Sn2SeS [C2/m] was studied in DFT (r2SCAN), where its calculated band gap equals 0.00 eV.